First-principles data

zircon-type LuVO4 (space group No. 141) | r2SCAN | volume of the conventional unit cell (24 atoms): 308.2 Å³ | volume per atom: 12.84 Å³
Mg3PbS4 (space group No. 221) | PBE | unit cell volume: 165.5 Å³ | number of atoms in the cell: 8
HfZrTiTe6 (space group No. 156) | LDA | unit-cell volume: 239.3 Å³ | number of atoms in the cell: 9
arsenopyrite-type RuSbTe | r²SCAN+rVV10 | unit cell volume (12 atoms): 264.6 Å³
Hf2Zr3Rh (space group R-3m) | r2SCAN | conventional cell volume (hexagonal axes): 384.1 Å³ | number of formula units Z: 3 | volume per atom: 21.34 Å³
KReCl6 (space group No. 148) | PBEsol | unit cell volume (hexagonal axes): 611.4 Å³ | number of formula units Z: 3
TaNiTi2 (space group No. 123) | PBEsol | unit cell volume: 60.43 Å³ | number of atoms in the cell: 4
Be3CdZn2Se6 (space group No. 156) | PBEsol | unit cell volume: 244.9 Å³ | number of atoms in the cell: 12
Cs2PbSnCl6 (space group P4/mmm) | PBEsol | unit cell volume (Z = 1): 355.7 Å³ | volume per atom: 35.57 Å³
CdMn2O4 (space group I41/amd) | r²SCAN+rVV10 | unit-cell volume (28 atoms): 329.6 Å³
HgZnS2 (space group P3m1) | PBEsol | unit cell volume (4 atoms): 88.80 Å³
KSr4Ag2Si2Cl2F (space group No. 166) | r²SCAN+rVV10 | volume of the conventional unit cell (hexagonal axes, 36 atoms): 926.6 Å³
Ti2CN (space group P4/mmm) | MACE-MPA-0 (machine-learned potential) | volume of the unit cell: 39.37 Å³ | number of formula units Z: 1
RbFeZr2O6 (space group No. 38) | PBEsol (remark: not the ground state) | unit cell volume (Z = 2): 282.2 Å³
rocksalt MnS | PBE (remark: not the ground state; doubtful) | unit cell volume: 131.3 Å³ | number of atoms in the cell: 8
Rb2InScS4 (space group P-3m1) | r²SCAN-L | volume of the conventional unit cell: 196.7 Å³ | number of atoms in the cell: 8
SbSeBr (space group No. 62) | HSE06+D3 | unit-cell volume: 325.1 Å³ | number of formula units Z: 4
TlBi2AsTe2 (space group No. 164) | r²SCAN+rVV10 | volume of the conventional unit cell: 189.5 Å³ | number of formula units Z: 1
galenobismutite (PbBi2S4) | r²SCAN+rVV10 | cell volume: 700.3 Å³ | number of atoms in the cell: 28
cubic Ag2O (space group No. 224) | RPBE | unit-cell volume (6 atoms): 118.8 Å³ | volume per atom: 19.79 Å³
Si5GeN8 (space group No. 6) | PBEsol | unit-cell volume: 150.9 Å³ | number of formula units Z: 1
AgSe3 (space group No. 123) | PBE | unit cell volume (Z = 1): 95.50 Å³
K4Br3Cl (space group No. 65) | r²SCAN+rVV10 | conventional cell volume: 540.8 Å³ | number of formula units Z: 2
Rb2NiPdF6 (space group R3m) | r²SCAN+U | unit cell volume (hexagonal axes, Z = 6): 945.0 Å³